First-principles data

tetragonal Nb3WMo4 (space group P4/mmm, no. 123)
functional: r2SCAN
mean net atomic charge of Nb from Bader analysis: 0.64 e
mean net atomic charge of W from Bader analysis: -0.31 e
mean net atomic charge of Mo from Bader analysis: -0.40 e

cubic CaMn3Ga4O12 (space group Im-3, no. 204)
functional: r2SCAN+U
mean net atomic charge of Ca from Bader analysis: 1.63 e
mean net atomic charge of Mn from Bader analysis: 1.85 e
mean net atomic charge of Ga from Bader analysis: 2.03 e
mean net atomic charge of O from Bader analysis: -1.27 e

monoclinic MgSn2Se4 (space group C2, no. 5)
functional: r2SCAN+rVV10
mean net atomic charge of Mg from Bader analysis: 1.64 e
mean net atomic charge of Sn from Bader analysis: 1.12 e
mean net atomic charge of Se from Bader analysis: -0.97 e

GdMn4Al8 (space group I4/mmm)
functional: r2SCAN
mean net atomic charge of Gd from Bader analysis: 1.37 e
mean net atomic charge of Mn from Bader analysis: -0.92 e
mean net atomic charge of Al from Bader analysis: 0.29 e

orthorhombic ZrTi2Cu (space group Immm, no. 71)
functional: r2SCAN
mean net atomic charge of Zr from Bader analysis: 0.81 e
mean net atomic charge of Ti from Bader analysis: 0.33 e
mean net atomic charge of Cu from Bader analysis: -1.47 e

triclinic C12H11AgF3N3O3S2 (space group P-1, no. 2)
functional: r2SCAN+rVV10
mean net atomic charge of F from Bader analysis: -0.68 e

rhombohedral ZnInAsTe (space group R3m, no. 160)
functional: r2SCAN+rVV10
mean net atomic charge of Zn from Bader analysis: 0.59 e
mean net atomic charge of In from Bader analysis: 0.84 e
mean net atomic charge of As from Bader analysis: -0.81 e
mean net atomic charge of Te from Bader analysis: -0.62 e

triclinic C16H11NO2 (space group P-1, no. 2)
functional: r2SCAN+rVV10
mean net atomic charge of C from Bader analysis: 0.17 e
mean net atomic charge of H from Bader analysis: 0.07 e
mean net atomic charge of O from Bader analysis: -1.17 e
mean net atomic charge of N from Bader analysis: -1.24 e

monoclinic FrNb(PO4)2 (space group C2/m, no. 12)
functional: r2SCAN
mean net atomic charge of Fr from Bader analysis: 0.94 e
mean net atomic charge of Nb from Bader analysis: 3.03 e
mean net atomic charge of P from Bader analysis: 3.89 e
mean net atomic charge of O from Bader analysis: -1.47 e

triclinic CoTe6O13 (space group P-1, no. 2)
functional: r2SCAN+U
mean net atomic charge of Co from Bader analysis: 1.48 e
mean net atomic charge of Te from Bader analysis: 2.43 e
mean net atomic charge of O from Bader analysis: -1.23 e

orthorhombic NiAsTe (space group Pmn21, no. 31)
functional: r2SCAN
mean net atomic charge of Ni from Bader analysis: 0.11 e
mean net atomic charge of As from Bader analysis: -0.10 e
mean net atomic charge of Te from Bader analysis: 0.00 e

triclinic Ag2Au3Sn2 (space group P-1, no. 2)
functional: r2SCAN
mean net atomic charge of Ag from Bader analysis: 0.02 e
mean net atomic charge of Au from Bader analysis: -0.43 e
mean net atomic charge of Sn from Bader analysis: 0.62 e

Ba2Ir3CuSn4 (space group P-4m2)
functional: r2SCAN
mean net atomic charge of Ba from Bader analysis: 1.28 e
mean net atomic charge of Ir from Bader analysis: -1.29 e
mean net atomic charge of Cu from Bader analysis: -0.20 e
mean net atomic charge of Sn from Bader analysis: 0.37 e

CaAgCuF6 (space group P-1)
functional: r2SCAN+U
mean net atomic charge of Ag from Bader analysis: 1.28 e
mean net atomic charge of Ca from Bader analysis: 1.69 e
mean net atomic charge of Cu from Bader analysis: 1.44 e
mean net atomic charge of F from Bader analysis: -0.74 e

orthorhombic Zr4PdN2 (space group Cmcm, no. 63)
functional: r2SCAN
mean net atomic charge of Zr from Bader analysis: 1.53 e
mean net atomic charge of Pd from Bader analysis: -2.15 e
mean net atomic charge of N from Bader analysis: -1.97 e

monoclinic C10H14ClN5O4 (space group P21/m, no. 11)
functional: r2SCAN+rVV10
mean net atomic charge of C from Bader analysis: 0.79 e
mean net atomic charge of H from Bader analysis: 0.32 e
mean net atomic charge of O from Bader analysis: -1.28 e
mean net atomic charge of N from Bader analysis: -1.30 e
mean net atomic charge of Cl from Bader analysis: -0.78 e

monoclinic NiV2S4 (space group C2/m, no. 12)
functional: r2SCAN
mean net atomic charge of Ni from Bader analysis: 0.82 e
mean net atomic charge of V from Bader analysis: 1.50 e
mean net atomic charge of S from Bader analysis: -0.96 e

monoclinic Ta2NiP (space group P21/m, no. 11)
functional: r2SCAN
mean net atomic charge of Ta from Bader analysis: 1.18 e
mean net atomic charge of Ni from Bader analysis: -0.97 e
mean net atomic charge of P from Bader analysis: -1.40 e

orthorhombic Zr6Ru5Pd (space group Immm, no. 71)
functional: r2SCAN
mean net atomic charge of Zr from Bader analysis: 1.54 e
mean net atomic charge of Ru from Bader analysis: -1.58 e
mean net atomic charge of Pd from Bader analysis: -1.35 e

tetragonal YMnCoB2 (space group I-4m2, no. 119)
functional: r2SCAN
mean net atomic charge of Y from Bader analysis: 1.76 e
mean net atomic charge of Mn from Bader analysis: 0.44 e
mean net atomic charge of Co from Bader analysis: -0.24 e
mean net atomic charge of B from Bader analysis: -0.98 e

monoclinic Zn3(BO3)2
functional: r2SCAN
mean net atomic charge of Zn from Bader analysis: 1.37 e
mean net atomic charge of B from Bader analysis: 2.42 e
mean net atomic charge of O from Bader analysis: -1.49 e

monoclinic BaCa2GeBr8 (space group P2/m, no. 10)
functional: r2SCAN+rVV10
mean net atomic charge of Ba from Bader analysis: 1.57 e
mean net atomic charge of Ca from Bader analysis: 1.58 e
mean net atomic charge of Ge from Bader analysis: 1.06 e
mean net atomic charge of Br from Bader analysis: -0.72 e

orthorhombic Ti2NbGa3 (space group Cmmm, no. 65)
functional: r2SCAN
mean net atomic charge of Ti from Bader analysis: 1.03 e
mean net atomic charge of Nb from Bader analysis: 0.38 e
mean net atomic charge of Ga from Bader analysis: -0.81 e

monoclinic Y(SH)2Cl (space group P21/m, no. 11)
functional: r2SCAN+rVV10
mean net atomic charge of Y from Bader analysis: 2.08 e
mean net atomic charge of H from Bader analysis: 0.02 e
mean net atomic charge of S from Bader analysis: -0.68 e
mean net atomic charge of Cl from Bader analysis: -0.76 e